[DFT (PBEsol)] VW (space group Cmmm): cell volume V = 57.63 Å³, number of formula units Z = 2
[r2SCAN meta-GGA] Ca3Cd2N (space group P-3m1): cell volume (Z = 1) = 151.1 Å³
[r2SCAN meta-GGA] C14 YMg2: unit cell volume = 311.8 Å³, number of formula units Z = 4
[r²SCAN+rVV10] KInGe (space group P-6m2): unit-cell volume (Z = 1) = 95.75 Å³
[r²SCAN+rVV10] HgCdPCl (space group Pmma): unit cell volume = 438.9 Å³, number of atoms in the cell = 16
[PET-MAD-S 1.6+D3(BJ) (machine-learned potential)] LiBaTeF (space group P4/nmm): conventional cell volume (8 atoms) = 193.8 Å³
[DFT (PBE)] In2ClBr (space group Amm2): volume of the unit cell = 258.4 Å³, number of atoms in the cell = 8
[MACE-MPA-0 (machine-learned potential)] ordered Ba5Mg0.5Cd0.5 (space group I4/mmm): unit cell volume = 1324 Å³, number of atoms in the cell = 24
[r2SCAN meta-GGA] Mg3WN4 (space group Pmn21): unit cell volume = 205.0 Å³, number of formula units Z = 2
[r²SCAN+rVV10] NbSeSCl2 (space group C2/m): unit-cell volume (20 atoms) = 451.4 Å³
[HSE06+D3] hexagonal copper(II) sulfide: cell volume = 196.3 Å³, number of formula units Z = 6
[DFT (PBE)] Ba2CuMn2As4 (space group Ibam): unit-cell volume = 846.4 Å³, number of formula units Z = 4
[HSE06 hybrid DFT] Li4OBr2 (space group I4/mmm): unit-cell volume (14 atoms) = 210.5 Å³, volume per atom = 15.03 Å³
[DFT (PBEsol)] Sr2CaReS6 (space group I4/m): cell volume V (20 atoms) = 452.9 Å³
[LAK] rutile germanium dioxide (space group P42/mnm): volume of the unit cell = 56.73 Å³, number of atoms in the cell = 6
[DFT (PBEsol)] B3 beryllium telluride: cell volume V = 176.5 Å³, number of formula units Z = 4
[DFT (PBEsol)] CaPdSi3 (space group I4mm): cell volume (Z = 2) = 173.1 Å³
[DFT (PBEsol)] LaMnIn5 (space group P4/mmm): unit cell volume (7 atoms) = 165.5 Å³
[HSE06 hybrid DFT] MnGa12 (space group Im-3) (remark: doubtful): volume of the conventional unit cell = 462.9 Å³, number of formula units Z = 2
[CHGNet 0.3.0 (machine-learned potential)] niobium arsenide (NbAs) (space group P63/mmc): unit cell volume (Z = 2) = 72.43 Å³
[r²SCAN+D3(BJ)-ATM] Mg3CdTe4 (space group P-4m2): volume of the conventional unit cell = 269.3 Å³, number of formula units Z = 1, volume per atom = 33.66 Å³
[DFT (PBEsol)] rock-salt lead sulfide: volume of the conventional unit cell (Z = 4) = 205.4 Å³, volume per atom = 25.68 Å³
[HSE06 hybrid DFT] Hf2ZrPt3Ni3Zn3 (space group Imm2): unit cell volume = 366.3 Å³, number of atoms in the cell = 24
[MACE-MPA-0 (machine-learned potential)] Au2O3 (space group Fdd2): unit-cell volume (40 atoms) = 565.8 Å³